Computed values

Formula & Symmetry & Case & Functional & Remark & Result \\
\hline
CuHgSeBr & Pmma & interstitial Br & r2SCAN+rVV10 with HSE06 band edges & - & unpaired electrons (charge +1) 0.00; unpaired electrons (charge 0) 1; unpaired electrons (charge -1) 0.00 \\
Co$_{2}$GdSi$_{2}$ & I4/mmm, no. 139 & - & r²SCAN & - & magnetic moment 0.00 μB per atom \\
Na$_{5}$LiCo$_{2}$C$_{2}$O$_{14}$P$_{2}$ & P1, no. 1 & - & r2SCAN+U & - & energy above hull 12 meV/atom; density 3.11 g/cm³ \\
FeTlK$_{2}$F$_{6}$ & P2$_{1}$/c, no. 14 & - & r2SCAN+U & - & energy above hull 19 meV/atom; density 4.34 g/cm³; formation energy with spin-orbit coupling -2.680 eV/atom \\
NpCa$_{2}$N$_{3}$ & C2/m, no. 12 & - & r²SCAN & - & states at the Fermi level 0.11 per eV per atom \\
Sb$_{3}$TeS$_{6}$ & P2$_{1}$/m, no. 11 & - & HSE06 & - & theoretical band gap with spin-orbit coupling 0.00 eV \\
VRbSe$_{2}$ & Fddd, no. 70 & - & r2SCAN+rVV10 & - & rms displacement along one axis at 298 K (Rb) 0.168 Å; rms displacement along one axis at 298 K (V) 0.129 Å; rms displacement along one axis at 298 K (Se) 0.148 Å \\
CuCsF$_{6}$ & R-3m, no. 166 & - & r2SCAN shifted to the HSE06 gap & - & refractive index at long wavelengths 1.84; electronic permittivity 3.37; refractive index at 589 nm 1.99; birefringence at long wavelengths 0.069; birefringence at 589 nm 0.109; Abbe number 5.5 \\
Sn$_{2}$P$_{2}$S$_{6}$ (tin thiohypodiphosphate) & Pc, no. 7 & at the r2SCAN geometry & PBE0 & it relaxed far from the starting structure & theoretical least direct gap 3.57 eV \\
Al$_{3}$ZnCu$_{4}$La$_{2}$ & P-4m2, no. 115 & - & r²SCAN & - & resistivity times mean free path along worst axis 19.2 ×10⁻¹⁶ Ω m² \\
BiSCl (bismuth sulfochloride) & P3m1, no. 156 & - & HSE06+D3(BJ) & - & lowest optical phonon at the zone centre (negative if imaginary) 104.1 cm⁻¹ \\
Ni$_{3}$Zn$_{2}$O$_{8}$ & C2/m, no. 12 & - & r2SCAN+U & - & isochoric specific heat at 298 K 0.523 J/(g K) \\
Li2MnBr6 & P-31m & - & r2SCAN+U+rVV10 & - & mean spins with what they induce (Mn) 3 μB \\
SrLa2Ir9 & R-3m & - & r²SCAN & - & plasma frequency 3.02 eV; rms Fermi velocity 2.95 ×10⁵ m/s; resistivity times mean free path 17.0 ×10⁻¹⁶ Ω m²; lowest plasma frequency 2.90 eV; highest plasma frequency 3.07 eV; resistivity times mean free path along best axis 16.3 ×10⁻¹⁶ Ω m² \\
AlBeLa$_{3}$S$_{7}$ & P6$_{3}$, no. 173 & point defect N$_{\mathrm{S}}$, Wyckoff position 6c at (0.08, 0.22, 0.55) & DD-RSH-CAM & - & transition level above valence band (+1/-1) 1.36 eV; transition level below conduction band (+1/-1) 1.97 eV \\
In$_{3}$AuSr$_{4}$ & P4/mmm, no. 123 & - & r²SCAN & - & volume 31.9 Å³ per atom \\
cubic perovskite cesium calcium hydride & - & - & r²SCAN & - & theoretical band gap 3.64 eV \\
(10-10) Al$_{3}$RuNb$_{2}$ surface & P6$_{3}$/mmc, no. 194 & thickness t = 13.4 Å & r²SCAN & - & mean distance to the nearest neighbour 2.622 Å; distance between the film's outermost nuclei 12.20 Å; shortest distance between two atoms 2.486 Å \\
Ta3B2 & P4/mbm & - & PBEsol & - & volume 12.4 Å³ per atom \\
Ba3InZr2O9 & P-3m1 & - & r²SCAN & - & resistivity times mean free path along worst axis 42.8 ×10⁻¹⁶ Ω m²; spin polarisation of current -99 % \\
RbLaS2(0001) covered by Pd4Se(110) & - & - & r2SCAN+rVV10 with HSE06 band edges & this method failed a lab check: a barrier's change between two metals on one substrate & electron barrier 1.30 eV; hole barrier 2.13 eV \\
amorphous Te$_{84}$Ge$_{9}$S$_{7}$ & - & - & r2SCAN+rVV10 & a learned potential made the glass & harmonic heat capacity (100 K) 0.174 J/(g K); harmonic heat capacity (150 K) 0.193 J/(g K); harmonic heat capacity (200 K) 0.202 J/(g K); harmonic heat capacity (250 K) 0.206 J/(g K); harmonic heat capacity (300 K) 0.209 J/(g K); harmonic heat capacity (400 K) 0.211 J/(g K) \\
ReWNb$_{2}$Se$_{8}$ & Pmm2, no. 25 & point defect Sb$_{\mathrm{Se}}$ (site 3 of 4), 1 out of 16 & r2SCAN+D3(BJ) & doubtful & substitution energy 0.95 eV \\
CrFe$_{3}$Bi$_{4}$O$_{12}$ & P1, no. 1 & - & r²SCAN & - & shear modulus 49 GPa; Young's modulus 124 GPa \\